Calculated properties

Formula, Space group, Theory, Result
CuFe3Ta2, P6_3/mmc, r²SCAN, volume of the unit cell 159.4 Å³; number of atoms in the cell 12
InRuSc, Cmcm, r²SCAN, cell volume V 223.0 Å³; number of atoms in the cell 12; volume per atom 18.58 Å³
GaIr3Y2, R-3m, PBEsol, "unit cell volume (hexagonal axes, Z = 3) 315.0 Å³"
osmium monoboride, I4_1md, PBEsol, cell volume V 82.12 Å³; number of formula units Z 4
Pd2Si3, P6_3/mmc, HSEsol, volume of the conventional unit cell (10 atoms) 153.0 Å³
In12P10S3, R3, r²SCAN+rVV10, "unit cell volume (hexagonal axes, 75 atoms) 1929 Å³"
Pb2Ca, R-3m, r²SCAN+rVV10, "unit cell volume (hexagonal axes, Z = 3) 299.2 Å³"
cobalt digermanide, Cmce, PET-MAD-S 1.6 (machine-learned potential), volume of the conventional unit cell (24 atoms) 336.8 Å³; volume per atom 14.03 Å³